Computed values

Compound	Symmetry	System	Theory	Remark	Result	observed
rutile tin dioxide	-	Sb(Sn)	hybrid DFT (HSE06)	further charges may be stable	transition level below conduction band (+1/0) 0.03 eV	SnO2 (rutile, P42/mnm): defect level below the conduction band = 0.0275 eV (for Sb, donor, donor density 9.4e16 cm-3)
orthorhombic Zn2GaO2N	Cmc21	V(Ga)	hybrid DFT (HSE06)	-	transition level below conduction band (+3/+1) 1.52 eV; transition level above valence band (+1/-1) 2.03 eV; transition level below conduction band (+1/-1) 0.61 eV	-
monoclinic Sr2RhSbO6	P21/c	H(i)	r²SCAN with HSE06 band edges	-	transition level below conduction band (+1/0) 0.10 eV	-
tetragonal AgZnVO4	I-4	vanadium on the zinc site	r²SCAN with HSE06 band edges	further charges may be stable	transition level below conduction band (+3/+2) 3.06 eV; transition level above valence band (+2/+1) 1.49 eV; transition level below conduction band (+2/+1) 2.28 eV; transition level above valence band (+1/0) 2.86 eV	-
wurtzite aluminum antimonide	-	Sb(Al)	DD-RSH-CAM	-	transition level below conduction band (+2/+1) 1.22 eV; transition level above valence band (+1/0) 0.86 eV; transition level below conduction band (+1/0) 0.83 eV	-
La2ScAlO6	P21/c	Al on Sc's site	r²SCAN with HSE06 band edges	-	transition level below conduction band (+2/+1) 5.54 eV; transition level above valence band (+1/0) 0.50 eV; transition level below conduction band (+1/0) 5.41 eV	-
monoclinic As2TeSe2	C2/m	V(Se), Wyckoff position 4i (0.14, 0, 0.97)	r²SCAN+rVV10 with HSE06 band edges	further charges may be stable; The perfect crystal gains by a distortion that a defect or a carrier set off in another calculation, so it is probably unstable at 0 K, and these numbers are for the undistorted form	transition level below conduction band (+2/0) 0.49 eV	-
cubic carbon	Fd-3m	Cr(i)	r²SCAN with HSE06 band edges	-	transition level below conduction band (-1/-2) 0.06 eV	-
zinc-blende InP	F-43m	Te on P's site	hybrid DFT (HSE06)	further charges may be stable	transition level below conduction band (+1/0) 0.00 eV	InP (F-43m): defect level below the conduction band = 7 meV, or 0.007 eV (for Te, donor)
wurtzite gallium nitride	-	Se(N)	hybrid DFT (HSE06)	further charges may be stable	transition level below conduction band (+1/0) 0.03 eV	-
monoclinic SrYF5	C2/c	O(F), Wyckoff position 4e at (0, 0.88, 0.25)	r²SCAN with HSE06 band edges	-	transition level below conduction band (+3/+2) 8.77 eV; transition level above valence band (+2/+1) 0.82 eV; transition level below conduction band (+2/+1) 8.66 eV; transition level above valence band (+1/0) 1.99 eV; transition level below conduction band (+1/0) 7.49 eV	-
Zn3O(SO4)2	P21/m	interstitial O	r²SCAN with HSE06 band edges	-	transition level below conduction band (+2/+1) 5.47 eV; transition level above valence band (+1/0) 1.18 eV; transition level below conduction band (+1/0) 4.44 eV; transition level above valence band (-1/-2) 3.13 eV; transition level below conduction band (-1/-2) 2.49 eV	-
Mg2InSbN4	Pmn21	In on Sb's site	r²SCAN with HSE06 band edges	-	transition level below conduction band (+4/+3) 2.21 eV; transition level above valence band (+3/+2) 0.15 eV; transition level below conduction band (+3/+2) 2.09 eV; transition level above valence band (-1/-2) 1.62 eV; transition level below conduction band (-1/-2) 0.62 eV	-
stannite Ag2CdSnS4	-	vanadium on the tin site	DD-RSH-CAM	-	transition level below conduction band (0/-1) 1.06 eV	-
monoclinic Sr3B2S6	C2/c	B(i)	r²SCAN with HSE06 band edges	-	transition level below conduction band (+3/+2) 2.91 eV; transition level below conduction band (0/-1) 1.89 eV; transition level below conduction band (-1/-2) 0.23 eV	-